First-principles data

Formula	Space group	Functional	Result
BaYbIr2N2	P-4m2	HSE06 hybrid DFT	calculated band gap 0.00 eV
Mn3NiRh4	Pmmm	r2SCAN meta-GGA	electrons per atom (filled shells, Mn 3d) 5.5; band centre from the Fermi level (filled shells, Mn 3d) -2.99 eV; electrons per atom (filled shells, Ni 3d) 8.7; band centre from the Fermi level (filled shells, Ni 3d) -2.01 eV; electrons per atom (filled shells, Rh 4d) 8.4; band centre from the Fermi level (filled shells, Rh 4d) -2.82 eV